{"formula": "monoclinic KLi2(OH)3", "sg": "P21/m", "xc": "r2SCAN+rVV10", "one-dimensional r.m.s. amplitude of vibration of potassium atoms at 0 K [Å]": 0.064, "one-dimensional r.m.s. amplitude of vibration of lithium atoms at 0 K [Å]": 0.080, "one-dimensional r.m.s. amplitude of vibration of oxygen atoms at 0 K [Å]": 0.070, "one-dimensional r.m.s. amplitude of vibration of hydrogen atoms at 0 K [Å]": 0.135}
{"formula": "triclinic In12C2P3N", "sg": "P1", "case": "biaxially strained by +2.4% in the (001) plane", "xc": "HSE03", "computed energy gap [eV]": 0.00}
{"formula": "(1 0 -1)-oriented monoclinic Li4CoSbO6 surface", "sg": "C2", "xc": "r²SCAN", "remark": "on (10−1), O next to Sb, H to O and Sb", "energy barrier for H2O dissociation from the molecularly adsorbed state (r²SCAN) [eV]": 0.32, "TS energy for H2O bond scission calculated with the r2SCAN meta-GGA [eV]": -0.46}
{"formula": "monoclinic yttrium zirconium telluride (YZrTe4)", "sg": "P2/m", "xc": "r2SCAN+rVV10", "Y-4d N(EF) per eV per Y atom": 0.16, "Zr-4d N(EF) per eV per Zr atom": 0.18, "Te-5s N(EF) per eV per Te atom": 0.006, "Te-5p N(EF) per eV per Te atom": 0.51}
{"formula": "(01-12)-oriented rhombohedral ordered Sr0.5Ca0.5F2 surface", "sg": "R-3m", "case": "top layer 2 F, then SrCa, from the bulk band edges", "xc": "HSE06", "surface EA [eV]": 0.26}
{"formula": "orthorhombic intermetallic EuRhIn2", "sg": "Cmcm", "xc": "r²SCAN", "bulk elastic modulus [GPa]": 70}
{"formula": "hexagonal yttrium nitride (Y2N)", "sg": "P63mc", "xc": "PBEsol", "computed energy gap [eV]": 0.00}
{"formula": "monoclinic intermetallic Ba2Pd6ZnSn", "sg": "C2/m", "xc": "r²SCAN", "lightness (L*)": 78, "a*": -2, "yellowness (b*)": -1, "C*": 2}
{"formula": "(0 2 1)-oriented alpha-PbO2-type GeO2 surface", "case": "top layer O, then O and Ge, from the bulk band edges", "xc": "r²SCAN", "surface ionization energy [eV]": 8.76}
{"formula": "tetragonal intermetallic MgIr3", "sg": "I4/mmm", "case": "neutral magnesium vacancy, 32-atom simulation cell", "xc": "r²SCAN", "near-Fermi-level density of states (DOS, window half-width ≈ 0.4 eV) [states/eV per atom]": 0.703}
{"formula": "melt-quenched amorphous Ge–Se–S (25 at.% Ge, 46 at.% Se and 29 at.% S)", "xc": "r2SCAN+rVV10", "remark": "a learned potential made the glass; this method failed its lab check; its conductivities tend to be low", "κAF(600 K) [W/mK]": 0.142}
{"formula": "CuFe2(AsO4)2(OH)2", "sg": "P-1", "case": "at 300 K", "xc": "r2SCAN+U", "upper cut-off frequency enclosing 50% of the integrated spectral thermal conductivity κ(ω) for 100 nm grains [cm-1]": 74, "upper cut-off frequency enclosing 90% of the integrated spectral thermal conductivity κ(ω) for 100 nm grains [cm-1]": 222}
{"formula": "monoclinic calcium iron copper oxide (Ca3FeCu2O6)", "sg": "C2/m", "xc": "PBEsol", "bulk elastic modulus [GPa]": 131}
{"formula": "tetragonal LaCu2PuO2Te2", "sg": "P4mm", "xc": "r²SCAN", "E_above_hull [meV per atom]": 32, "cohesive energy per atom [eV/atom]": 5.08, "theoretical density [g cm⁻³]": 8.27, "formation enthalpy with spin-orbit coupling [eV/atom]": -1.935}
{"formula": "tetragonal intermetallic CrFeNi6", "sg": "P4/mmm", "case": "neutral nickel-on-iron antisite, 32-atom simulation cell", "xc": "r²SCAN", "near-Fermi-level density of states (DOS, window half-width ≈ 0.4 eV) [states/eV per atom]": 0.973, "spin polarization near EF [%]": -0.73, "cell spin magnetic moment [Bohr magnetons]": 35.27, "largest on-site spin moment [Bohr magnetons]": 3.207}
{"formula": "(1 1 3)-oriented tetragonal intermetallic CeZrIn6 surface", "sg": "P4/mmm", "xc": "PBEsol", "surface energy [J/m2]": 0.94}
{"formula": "cubic bismuth scandium oxide (BiSc3O6)", "sg": "Ia-3", "xc": "r2SCAN+rVV10", "computed energy gap [eV]": 2.27}
{"formula": "ordered Hf0.5Zr0.5O2", "sg": "Pc", "case": "defect pair of substitutional magnesium on the hafnium site and an interstitial hydrogen atom, ordered mixed crystal", "xc": "r²SCAN", "remark": "the host may rearrange around Mg_Hf–H_i(+1); the host may rearrange around Mg_Hf(0)", "Eb (Mg_Hf (q = 0) + H_i (q = +1) → (Mg_Hf-H_i) (q = +1), isolated defects minus complex) [eV]": 0.81}
{"formula": "orthorhombic sodium titanium oxide (Na2TiO3)", "sg": "Imm2", "xc": "PBEsol+DMFT", "maximum dynamically screened moment of a d shell in the paramagnetic state [Bohr magnetons]": 0.022, "largest instantaneous d-shell magnetic moment [Bohr magnetons]": 1.200}
{"formula": "Pm(SeO3)Cl", "sg": "Pnma", "xc": "r2SCAN shifted to the HSE06 gap", "refractive index n along [100] at λ = 589 nm": 1.76, "refractive index n along [010] at λ = 589 nm": 1.80, "real part of the refractive index for E ∥ c at 589 nm": 1.86}
{"formula": "cubic intermetallic LaIn2", "sg": "Fd-3m", "xc": "r²SCAN", "lightness (L*)": 80, "a*": 4, "yellowness (b*)": 3, "C*": 5}
{"formula": "tetragonal cerium plutonium arsenide (CePuAs2)", "sg": "P4/mmm", "xc": "r2SCAN+rVV10", "DOS at EF [per eV per atom]": 0.75}
{"formula": "orthorhombic intermetallic LiIr3", "sg": "Imm2", "xc": "r²SCAN", "C11 [GPa]": 571, "C12 [GPa]": 135, "C13 [GPa]": 166, "C22 [GPa]": 441, "C23 [GPa]": 176, "C33 [GPa]": 445}
{"formula": "trigonal strontium aluminum silicide (SrAl2Si2)", "sg": "P-3m1", "xc": "r2SCAN + spin-orbit coupling", "remark": "The undoped crystal's own electrons and holes change the coefficient by 10 μV/K or more up to 10²⁰ per cm³ at 300 K, up to 10²⁰ at 600 K and up to 10²¹ at 900 K, and the second set's often at heavier doping and lower temperature too. Those values, of which some even have their sign reversed, hang on the overlap, and on giving electrons and holes the same relaxation time. r2SCAN can close a real gap. HSE06 gives these bands no gap", "undoped electrical conductivity over relaxation time at 300 K [×10¹⁸ per Ω m s]": 27, "undoped electrical conductivity over relaxation time at 600 K [×10¹⁸ per Ω m s]": 32, "undoped electrical conductivity over relaxation time at 900 K [×10¹⁸ per Ω m s]": 39}